Calculated properties

- rhombohedral AgAlOSe in R3m: GGA-PBE volume of the conventional unit cell (hexagonal axes, 12 atoms) 233.7 Å³, volume per atom 19.47 Å³
- monoclinic RbCa2Mo2ReO12 in C2/c: r²SCAN volume of the conventional unit cell (72 atoms) 1505 Å³
- CsRbKAt3 in C2/m: optB88-vdW volume of the conventional unit cell 1290 Å³, number of formula units Z 4
- InAl3As4 in P-43m: GGA-PBEsol volume of the conventional unit cell 192.9 Å³, number of formula units Z 1